Calculated properties

With r2SCAN+rVV10, we obtain for ZnSb (space group #2) a states at the Fermi level of 0.071 per eV per atom.

With r²SCAN, we obtain for Ag2IrSc3 (space group #65) a reflectance (450 nm) of 31 %, a reflectance (550 nm) of 41 %, a reflectance (633 nm) of 51 % and a reflectance (650 nm) of 52 %.

Experimentally, Al (Fm-3m) has a bulk modulus of 70 GPa (typical value). Calculations on α-Al with LDA yield a bulk modulus of 84 GPa.

With r²SCAN, we obtain for a neutral W vacancy in TaW3 (space group Fm-3m) (site 8c at 0.25 0.25 0.25, W-rich) a unrelaxed formation energy of 4.19 eV and a change of net moment of 0.0 μB.

With r2SCAN+rVV10 with HSE06 band edges, we obtain for Rb vacancy in RbDyS2 (space group R-3m) (remark: 4f levels left out) a transition level above valence band (+1/0) of 0.31 eV, a transition level below conduction band (+1/0) of 2.88 eV, a transition level above valence band (0/-1) of 0.36 eV and a transition level below conduction band (0/-1) of 2.83 eV.

Calculations on C10H11BrO (space group #4) with r2SCAN+rVV10 yield a bulk over shear modulus of 1.59, a longitudinal sound speed of 3.42 km/s, a transverse sound speed of 2.00 km/s, a mean sound speed of 2.21 km/s, a Debye temperature of 312 K and a minimum lattice thermal conductivity of 0.92 W/(m K).

With r²SCAN, we obtain for SnIn2HgMg2Ge2P8 (space group #81) a formation energy of -0.29 eV per atom.

With r2SCAN+rVV10 with HSE06 band edges, we obtain for TiC(100) [Fm-3m] on a LuNbO4(110) [C2/c] substrate (remark: this method failed a lab check: a barrier's change between two metals on one substrate) an electron barrier of 2.04 eV and a hole barrier of 3.16 eV.

With r²SCAN, we obtain for YMgInAl (space group Pmmm) an elastic constant (C44) of 56.1 GPa, an elastic constant (C55) of 59.9 GPa and an elastic constant (C66) of 56.1 GPa.

Calculations on NiV3O8 (space group P1) with r2SCAN+U and HSE06 (remark: signs depend on the cell's orientation) yield a piezoelectric strain coefficient (d21) of 3.5 pC/N, a piezoelectric strain coefficient (d22) of 1.0 pC/N, a piezoelectric strain coefficient (d23) of -2.5 pC/N, a piezoelectric strain coefficient (d24) of 3.1 pC/N, a piezoelectric strain coefficient (d25) of -1.8 pC/N and a piezoelectric strain coefficient (d26) of -0.2 pC/N.

Calculations on Pt3NiY2Ge4 (space group #115) with r²SCAN yield a permittivity at 633 nm (ε1) of -5.4 and a permittivity at 633 nm (ε2) of 15.

Calculations on Zn2OCl2 (space group Fddd) (+0.5% uniaxial strain along [001]) with MACE-MPA-0+D3(BJ) (machine-learned potential) yield a volume of 17.1 Å³ per atom.

With r²SCAN, we obtain for ZrZnSi (space group Pnma) a unscreened plasma energy of free electrons of 2.56 eV, a least unscreened plasma energy over polarisations of 2.40 eV, a lowest plasmon of 17.16 eV, a sunlight absorbed by an opaque piece of 45 %, a daylight through a 10 nm film of 23 % and a width of hyperbolic range of 0.00 eV.

Calculations on Ta12Li3O31 (space group #6) with r²SCAN yield a mean Bader basin volume (Li) of 3.5 Å³, a mean Bader basin volume (Ta) of 9.9 Å³ and a mean Bader basin volume (O) of 14.7 Å³.

Calculations on amorphous tin indium gallium oxide (Sn0.44In0.39Ga0.17O1.72) with r2SCAN+rVV10 (remark: a learned potential made the glass) yield a density of 6.44 g/cm³.

Calculations on Pt7Rh4Ru (space group #164) with r²SCAN yield a volume of 14.6 Å³ per atom.